WCo3 in Pmmn, (100) surface, 4.0 Å film by PBEsol+DMFT -> γ 35.396 mJ/(mol K²)
LaMgNi2Ga2 in #164, at a pressure of 9 GPa by PBEsol+DMFT -> γ 8.880 mJ/(mol K²)
MgLaNi2Bi2 in #164 by PBEsol+DMFT -> γ 9.456 mJ/(mol K²)
Hf3NbRh12 in #229 by PBEsol+DMFT -> γ 28.43 mJ/(mol K²)